Computed values

compound; space group; system; theory; remark; result
CrHfN2; R-3m; -; DFT-r2SCAN; -; "sizes of spin moments (with spin-orbit coupling, Cr) 2.08 μB; net spin moment (with spin-orbit coupling) 2.07 μB per formula unit"
K2PtAs2(100) surface; No. 63; 6.3 Å thick; HISS; -; surface electron affinity 1.1 eV
K2Y(CO3)(PO4); No. 11; -; DFT-r2SCAN; -; volume 17 Å³/atom
Sr2AlIrO6; No. 225; -; DFT-r2SCAN; -; bulk modulus 189 GPa
HfTi2Sn; Pmmm; -; PBEsol+DMFT; -; "largest lasting moment of a d shell in the paramagnet 0.190 μB; largest instantaneous moment of a d shell 1.656 μB; mass enhancement of the quasiparticles 1.144"
MnNbO3; No. 2; -; r2SCAN+U; -; distance to the next valence band of its spin 1.56 eV
MgZn3Se4; No. 121; selenium self-interstitial, defect formation energy minimized over growth conditions; r2SCAN with HSE06 band edges; -; formation energy with Fermi level in mid gap 1.88 eV
HfTiMoPt; No. 99; -; DFT-HSE06; doubtful: differences from other cells or methods may come from unequal k-meshes, smearings or other settings; lowest optical phonon at the zone centre (negative if imaginary) 83.41 cm⁻¹
Mg2ZnMnO4; No. 121; -; r2SCAN+U; -; volume 12 Å³/atom
Ba4BiTe2Cl; No. 139; -; r2SCAN+rVV10; -; "electron mass (in the ab plane) 0.37 m_e; electron mass (along c) 0.38 m_e"
Mg7In2; P-31m; -; DFT-r2SCAN; -; "mean Bader charge (Mg) 0.51 e; mean Bader charge (In) -1.77 e"
BiScSe3; No. 160; -; HSE06+SOC; -; "undoped Seebeck coefficient (a, 300 K) -230 μV/K; undoped Seebeck coefficient (a, 900 K) -63 μV/K; undoped Seebeck coefficient (c, 300 K) 509 μV/K; undoped Seebeck coefficient (c, 600 K) 391 μV/K; undoped Seebeck coefficient (c, 900 K) 355 μV/K"
BaZnNiF7; No. 14; -; r2SCAN+U shifted to the HSE06 gap; -; "onset of direct absorption at 1 per μm 2.97 eV; calculated onset above band gap 0.03 eV; onset of direct absorption at 10 per μm 3.17 eV; direct absorption at 589 nm 0.00 per μm; efficiency of an ideal solar cell 0.5 μm thick by direct absorption 4.8 %"
Si-I; -; boron on a lattice site paired with a silicon self-interstitial; DFT-r2SCAN; -; transition level above valence band (+1/-1) 0.65 eV
PbTa2O6; Pmma; -; DFT-HSE06; -; calculated smallest direct gap 4.400 eV
V2CTe2; No. 164; -; r2SCAN+rVV10; -; "colour CIELAB (L*) 72; colour CIELAB (a*) 11; colour CIELAB (b*) -4; colour CIELAB (C*) 12"